First-principles data

formula; space group; functional; phonon energy at 50% accumulation of the 77 K electrical resistivity [meV]
anti-CdI2-type Ta2C; -; PBEsol+SOC; 17
Sn3PdSr; #107; r²SCAN; 8.5
Sn4As3; R-3m; r²SCAN; 10